DFT results

Task: estimate the r²SCAN result for AlCuPt2 (space group P4/mmm, no. 123).
Answer: shear modulus μ 92 GPa and modulus of elasticity in tension 241 GPa

Q: What does r²SCAN give for Co5Y2B4 (space group Fmmm, no. 69)?
A: The shear modulus μ is 108 GPa and the modulus of elasticity in tension is 273 GPa.

Task: estimate the r²SCAN result for V3AgO8 (space group P21/m, no. 11).
Answer: shear modulus μ 29.0 GPa, modulus of elasticity in tension 75.1 GPa, Poisson's ratio σ 0.29, density 4.32 g cm⁻³, incompressibility K 45.2 GPa and A_U 3.3

Q: What does r²SCAN give for Ti2TaMo2 (space group R-3m)?
A: The shear modulus μ is 65.4 GPa, the modulus of elasticity in tension is 175 GPa, the Poisson's ratio σ is 0.34, the density is 9.48 g cm⁻³ and the incompressibility K is 184 GPa.

Task: estimate the r2SCAN+rVV10 result for C7H4FeN3O2S2 (space group P-1, no. 2).
Answer: shear modulus μ 4.9 GPa, modulus of elasticity in tension 12.9 GPa, Poisson's ratio σ 0.33, density 1.99 g cm⁻³, incompressibility K 11.9 GPa and A_U 4.5

Q: What does r²SCAN give for Sc4Mg5 (space group I4/mmm)?
A: The shear modulus μ is 25.4 GPa, the modulus of elasticity in tension is 64.9 GPa, the Poisson's ratio σ is 0.27, the density is 2.36 g cm⁻³, the incompressibility K is 47.9 GPa and the A_U is 6.2.

Task: estimate the r2SCAN+rVV10 result for NaSnN (space group P63mc).
Answer: shear modulus μ 38.4 GPa, modulus of elasticity in tension 95.6 GPa, Poisson's ratio σ 0.24, density 5.01 g cm⁻³, incompressibility K 58.7 GPa and A_U 2.1

Q: What does r²SCAN give for ReNbTa2 (space group Fm-3m, no. 225)?
A: The shear modulus μ is 75 GPa and the modulus of elasticity in tension is 203 GPa.

Q: What does r2SCAN+rVV10 give for CaRbBrCl2 (space group P4mm, no. 99)?
A: The shear modulus μ is 13 GPa and the modulus of elasticity in tension is 33 GPa.

Task: estimate the r2SCAN+rVV10 result for C24H24N6O8S2Zn (space group P-1, no. 2).
Answer: shear modulus μ 12.5 GPa, modulus of elasticity in tension 32.9 GPa, Poisson's ratio σ 0.31, density 1.86 g cm⁻³, incompressibility K 21.2 GPa and A_U 8.2

Q: What does r2SCAN+rVV10 give for Zr6ON2 (space group Pnnm, no. 58)?
A: The shear modulus μ is 95 GPa and the modulus of elasticity in tension is 239 GPa.

Q: What does r²SCAN give for CaMg2P2O8 (space group P-3, no. 147)?
A: The shear modulus μ is 32.6 GPa, the modulus of elasticity in tension is 87.3 GPa, the Poisson's ratio σ is 0.34, the density is 2.66 g cm⁻³, the incompressibility K is 90.1 GPa and the A_U is 0.43.

Q: What does r²SCAN give for Pd3IrV2 (space group Pmm2, no. 25)?
A: The shear modulus μ is 81.6 GPa, the modulus of elasticity in tension is 216 GPa, the Poisson's ratio σ is 0.32, the density is 11.9 g cm⁻³, the incompressibility K is 204 GPa and the A_U is 1.4.

Task: estimate the r2SCAN+rVV10 result for stannic sulfide (SnS2) (space group P21/c, no. 14).
Answer: shear modulus μ 8 GPa and modulus of elasticity in tension 19 GPa

Task: estimate the r²SCAN result for SnInHf6 (space group Pm-3, no. 200).
Answer: shear modulus μ 55.2 GPa, modulus of elasticity in tension 143 GPa, Poisson's ratio σ 0.29, density 12.5 g cm⁻³, incompressibility K 114 GPa and A_U 0.75

Task: estimate the r2SCAN+rVV10 result for SbOSe (space group C2, no. 5).
Answer: shear modulus μ 13.1 GPa, modulus of elasticity in tension 33.0 GPa, Poisson's ratio σ 0.26, density 5.66 g cm⁻³, incompressibility K 19.8 GPa and A_U 2.8

Task: estimate the r²SCAN result for SnHgAg2TeS3 (space group Cm, no. 8).
Answer: shear modulus μ 14 GPa and modulus of elasticity in tension 37 GPa

Q: What does r²SCAN give for CoLuC (space group P4/nmm, no. 129)?
A: The shear modulus μ is 71 GPa and the modulus of elasticity in tension is 179 GPa.

Q: What does r²SCAN give for HoRhSb (space group Pnma)?
A: The shear modulus μ is 44 GPa and the modulus of elasticity in tension is 118 GPa.

Q: What does r²SCAN give for Zn4Ag2Ca3 (space group C2/m, no. 12)?
A: The shear modulus μ is 17.7 GPa, the modulus of elasticity in tension is 47.1 GPa, the Poisson's ratio σ is 0.33, the density is 4.96 g cm⁻³, the incompressibility K is 41.5 GPa and the A_U is 0.79.

Task: estimate the r²SCAN result for Mg2NF (space group I41/amd).
Answer: shear modulus μ 79 GPa and modulus of elasticity in tension 192 GPa

Task: estimate the r²SCAN result for Al8Mg15Ag8GeTe32 (space group I-4, no. 82).
Answer: shear modulus μ 13 GPa and modulus of elasticity in tension 35 GPa

Q: What does r2SCAN+U give for MgCdZnMnTi4O12 (space group P1)?
A: The shear modulus μ is 69 GPa and the modulus of elasticity in tension is 184 GPa.

Q: What does r²SCAN give for alpha-lead(II) orthovanadate?
A: The shear modulus μ is 22.1 GPa, the modulus of elasticity in tension is 55.5 GPa, the Poisson's ratio σ is 0.26, the density is 7.11 g cm⁻³, the incompressibility K is 36.4 GPa and the A_U is 1.0.

Q: What does r2SCAN+rVV10 give for InSe3 (space group P1, no. 1)?
A: The shear modulus μ is 9.4 GPa, the modulus of elasticity in tension is 24.4 GPa, the Poisson's ratio σ is 0.30, the density is 5.05 g cm⁻³, the incompressibility K is 19.9 GPa and the A_U is 3.4.

Task: estimate the r²SCAN result for perovskite cadmium metastannate.
Answer: shear modulus μ 83 GPa and modulus of elasticity in tension 216 GPa

Task: estimate the r²SCAN result for Zr3AlGeSiSe3 (space group Pmn21, no. 31).
Answer: shear modulus μ 76 GPa and modulus of elasticity in tension 186 GPa

Q: What does r2SCAN+U give for VMgO2 (space group I41/amd, no. 141)?
A: The shear modulus μ is 118 GPa and the modulus of elasticity in tension is 290 GPa.

Q: What does r2SCAN+rVV10 give for CrK2Se3 (space group C2/c, no. 15)?
A: The shear modulus μ is 10 GPa and the modulus of elasticity in tension is 28 GPa.

Q: What does r²SCAN give for Ca6PS4 (space group Cmcm, no. 63)?
A: The shear modulus μ is 34.7 GPa, the modulus of elasticity in tension is 85.3 GPa, the Poisson's ratio σ is 0.23, the density is 2.47 g cm⁻³, the incompressibility K is 52.4 GPa and the A_U is 0.19.

Q: What does r²SCAN give for Rb3VO8C (space group Cm, no. 8)?
A: The shear modulus μ is 11.9 GPa, the modulus of elasticity in tension is 31.3 GPa, the Poisson's ratio σ is 0.32, the density is 3.45 g cm⁻³, the incompressibility K is 28.3 GPa and the A_U is 0.57.

Q: What does r²SCAN give for Li4SrSi2S2 (space group P-3m1)?
A: The shear modulus μ is 38 GPa and the modulus of elasticity in tension is 90 GPa.